r²SCAN+D3(BJ) predicts that trigonal GaAlBAs3 [No. 156] has a conventional cell volume of 117.8 Å³ and a number of formula units Z of 1. DFT (r2SCAN) gives hexagonal titanium vanadium gallium carbide (TiVGaC) [No. 186] a volume of the unit cell of 100.7 Å³, a number of formula units Z of 2 and a volume per atom of 12.59 Å³. r²SCAN+rVV10 gives hexagonal ytterbium(II) chloride (YbCl2) [No. 186] a unit cell volume of 161.0 Å³, a number of formula units Z of 2 and a volume per atom of 26.84 Å³. SCAN+rVV10 predicts that Nb [Pm-3n] has a cell volume of 145.7 Å³ and a number of atoms in the cell of 8. DFT (PBEsol) predicts that monoclinic intermetallic LaZn4Ga2 [No. 10] has a conventional cell volume (Z = 1) of 122.7 Å³. DFT (PBEsol) gives cubic Na3SbSe4 [I-43m] a unit cell volume of 421.2 Å³ and a number of formula units Z of 2. PET-OMat-S (machine-learned potential) predicts that LaO [Fm-3m] has a unit cell volume of 137.5 Å³ and a number of formula units Z of 4. DFT (PBEsol) gives rhombohedral GaBP2 [No. 160] a unit cell volume (hexagonal axes, 12 atoms) of 190.8 Å³. r²SCAN+U+rVV10 gives rhombohedral lithium thallium iron chloride (LiTl2FeCl6) [No. 166] a volume of the conventional unit cell (hexagonal axes, Z = 6) of 1415 Å³. PET-OMat-S (machine-learned potential) predicts that orthorhombic cobalt hafnium zirconium germanide (Co4HfZrGe4) [No. 65] has a unit-cell volume of 292.6 Å³, a number of atoms in the cell of 20 and a volume per atom of 14.63 Å³. optPBE-vdW gives Si [P43212] a volume of the conventional unit cell of 224.3 Å³ and a number of atoms in the cell of 12. rVV10 predicts that monoclinic C7H8Se [No. 4] has a volume of the conventional unit cell (Z = 2) of 335.6 Å³. TPSS gives tetragonal intermetallic V4WRu [No. 123] a cell volume (6 atoms) of 81.28 Å³ and a volume per atom of 13.55 Å³. DFT (PBEsol) predicts that hexagonal cesium graphite (CsC8) [No. 191] has a unit-cell volume (Z = 1) of 126.7 Å³. DFT (PBE) predicts that ZrV2Cu9 [R-3m] has a unit cell volume (hexagonal axes, 36 atoms) of 490.3 Å³ and a volume per atom of 13.62 Å³. HSE12s gives tetragonal intermetallic Y3Hg2In [No. 123] a unit-cell volume (Z = 1) of 156.6 Å³. SCAN gives L10 FePt [P4/mmm] a unit cell volume (2 atoms) of 26.93 Å³. SG4 gives rhombohedral yttrium silicide (Y3Si) [No. 166] a conventional cell volume (hexagonal axes) of 335.6 Å³ and a number of formula units Z of 3. BEEF-vdW predicts that orthorhombic intermetallic LaYIr2Zn [No. 59] has a cell volume V (Z = 4) of 431.3 Å³ and a volume per atom of 21.57 Å³. DFT (r2SCAN) gives monoclinic potassium silver thorium sulfide (K2Ag2ThS4) [No. 12] a unit cell volume (18 atoms) of 454.8 Å³ and a volume per atom of 25.26 Å³. DFT (LDA) predicts that 1T-titanium disulfide [No. 164] has a cell volume of 51.86 Å³, a number of atoms in the cell of 3 and a volume per atom of 17.29 Å³. r²SCAN+rVV10 predicts that orthorhombic Sb2Se3 [Pnma] has a conventional cell volume (20 atoms) of 555.8 Å³. AM05 gives AgMgAsS4 [I-4] a cell volume (14 atoms) of 310.6 Å³ and a volume per atom of 22.19 Å³. DFT (r2SCAN) gives monoclinic InAl3AsBi3 [No. 8] a unit cell volume of 495.2 Å³ and a number of atoms in the cell of 16. DFT (r2SCAN) gives tetragonal intermetallic YSc9Zr2 [No. 123] a unit cell volume of 304.8 Å³ and a number of formula units Z of 1. DFT (PBEsol) gives NiGeSb [R-3m] a unit cell volume (hexagonal axes) of 340.7 Å³ and a number of formula units Z of 6. optB86b-vdW gives trigonal intermetallic LaMg2Bi2 [No. 164] a conventional cell volume (5 atoms) of 153.6 Å³. DFT (r2SCAN) gives Ruddlesden–Popper Ba3Zr2O7 a volume of the unit cell of 386.4 Å³ and a number of atoms in the cell of 24. DFT (r2SCAN) predicts that orthorhombic intermetallic V5NiRh6 [No. 71] has a cell volume V of 317.3 Å³, a number of formula units Z of 2 and a volume per atom of 13.22 Å³. r²SCAN+U gives monoclinic zinc dichromate (ZnCr2O7) [No. 15] a unit cell volume (Z = 4) of 572.0 Å³. MACE-MPA-0 (machine-learned potential) predicts that orthorhombic Al3BP2As2 [No. 25] has a unit cell volume of 157.4 Å³ and a number of formula units Z of 1. DFT (r2SCAN) predicts that Gd2Ni2Cu [Immm] has a unit-cell volume of 179.8 Å³ and a number of formula units Z of 2.